Computed values

BaMg₉Au₃ (space group C2/m); r²SCAN; interband ε_2 at 3 eV 6.6; interband ε_2 at 5 eV 2.8